{"compound": "bcc K", "method": "PBEsol", "unit cell volume (2 atoms) [Å³]": 141.6}
{"compound": "P₂Se₃S", "space_group": "Cm", "method": "rVV10", "cell volume V [Å³]": 573.3, "number of formula units Z": 4}
{"compound": "K₂Cd₂STeSe", "space_group": "Cm", "method": "PBEsol", "cell volume [Å³]": 431.4, "number of atoms in the cell": 14, "volume per atom [Å³]": 30.81}
{"compound": "Fe₂Pt", "space_group": "I4/mmm", "method": "PBEsol", "volume of the conventional unit cell (6 atoms) [Å³]": 76.33}
{"compound": "Zn₁₄I₂O₂₁", "space_group": "P-3", "method": "r2SCAN", "unit cell volume (Z = 1) [Å³]": 395.5}
{"compound": "Zr5Bi3", "space_group": "P63/mcm", "method": "r2SCAN+rVV10", "volume of the conventional unit cell [Å³]": 378.4, "number of atoms in the cell": 16}
{"compound": "InGa3Te10", "space_group": "Cm", "method": "r2SCAN+D3(BJ)", "unit cell volume [Å³]": 929.8, "number of formula units Z": 2}
{"compound": "TaPd2P2", "space_group": "P-3m1", "method": "MS-B86bl", "unit cell volume (Z = 1) [Å³]": 77.83}
{"compound": "Lu₃Pd₆AgAu₂", "space_group": "C2/m", "method": "PET-OMat-S (machine-learned potential)", "unit cell volume [Å³]": 419.5, "number of formula units Z": 2}
{"compound": "ordered Sc₀.₅Ga₀.₅N", "space_group": "P3m1", "method": "MACE-MPA-0 (machine-learned potential)", "volume of the unit cell (4 atoms) [Å³]": 52.35, "volume per atom [Å³]": 13.09}
{"compound": "Ba(H₂O₂)₂(O₂)", "space_group": "C2/c", "method": "r2SCAN", "unit cell volume [Å³]": 417.1, "number of formula units Z": 4, "volume per atom [Å³]": 9.480}
{"compound": "BaCdF₄", "space_group": "P4/mmm", "method": "PBEsol", "unit-cell volume (Z = 1) [Å³]": 95.77}
{"compound": "In₃Ga₄P₆As", "space_group": "R3m", "method": "PET-OMAD-S (machine-learned potential)", "unit cell volume (hexagonal axes) [Å³]": 954.7, "number of formula units Z": 3, "volume per atom [Å³]": 22.73}
{"compound": "NbP₂", "space_group": "P6/mmm", "method": "r2SCAN+D3(BJ)", "cell volume V [Å³]": 43.37, "number of atoms in the cell": 3}
{"compound": "Y₄TeS₂", "space_group": "R-3m", "method": "r2SCAN", "unit cell volume (hexagonal axes) [Å³]": 539.5, "number of atoms in the cell": 21}
{"compound": "ordered Cd₀.₅Zn₀.₅P₂", "space_group": "C2", "method": "HSEsol", "conventional cell volume [Å³]": 258.8, "number of atoms in the cell": 12}
{"compound": "SrBiO₂I", "space_group": "Cmcm", "method": "r2SCAN", "volume of the conventional unit cell [Å³]": 466.4, "number of atoms in the cell": 20}
{"compound": "Mg₁₃RuRh₆Cu₂₁In", "space_group": "R3", "method": "r2SCAN", "volume of the unit cell (hexagonal axes) [Å³]": 1827, "number of formula units Z": 3, "volume per atom [Å³]": 14.50}
{"compound": "FeSi-type RuSi", "space_group": "P2₁3", "method": "MACE-MPA-0 (machine-learned potential)", "volume of the unit cell (8 atoms) [Å³]": 105.3}
{"compound": "HfRuTaO₇", "space_group": "P2₁/c", "method": "r2SCAN+rVV10", "unit cell volume (Z = 4) [Å³]": 468.8, "volume per atom [Å³]": 11.72}
{"compound": "MnAuTe4", "space_group": "P2/m", "method": "PBEsol", "unit cell volume (Z = 1) [Å³]": 152.8}
{"compound": "NaPbVCl₆", "space_group": "P312", "method": "r2SCAN+U+rVV10", "volume of the unit cell [Å³]": 230.0, "number of atoms in the cell": 9}
{"compound": "HfSn₂Te₆", "space_group": "P-3m1", "method": "optB88-vdW", "unit cell volume [Å³]": 301.3, "number of formula units Z": 1, "volume per atom [Å³]": 33.48}
{"compound": "InBi", "space_group": "F-43m", "method": "r2SCAN+rVV10", "cell volume V [Å³]": 302.7, "number of atoms in the cell": 8}
{"compound": "CaLaPd₄Ge₂", "space_group": "P-6m2", "method": "PBEsol", "unit cell volume (Z = 1) [Å³]": 155.9, "volume per atom [Å³]": 19.49}
{"compound": "C₁₄H₂₀N₂O₃S", "space_group": "P-1", "method": "r2SCAN+rVV10", "cell volume (80 atoms) [Å³]": 714.4}
{"compound": "MnGe3SSe3", "space_group": "Cm", "method": "PET-OMat-S (machine-learned potential)", "remark": "not the ground state", "cell volume V (16 atoms) [Å³]": 356.0}
{"compound": "Er₉Zr₂Co₂Ni₆Bi₁₁", "space_group": "C2", "method": "r2SCAN+rVV10", "unit cell volume (60 atoms) [Å³]": 1372, "volume per atom [Å³]": 22.87}
{"compound": "CoNiSi₂", "space_group": "P2₁", "method": "PET-OMat-S (machine-learned potential)", "unit cell volume (Z = 2) [Å³]": 88.68, "volume per atom [Å³]": 11.09}
{"compound": "Mg₂CoZn₃", "space_group": "R-3m", "method": "r2SCAN", "volume of the conventional unit cell (hexagonal axes) [Å³]": 272.3, "number of atoms in the cell": 18}
{"compound": "GaAl5N5As", "space_group": "R3", "method": "PET-OMAD-S (machine-learned potential)", "volume of the unit cell (hexagonal axes, 36 atoms) [Å³]": 440.2}
{"compound": "Li₄Ag₄Se₃S", "space_group": "Cm", "method": "PBEsol", "cell volume [Å³]": 452.6, "number of formula units Z": 2}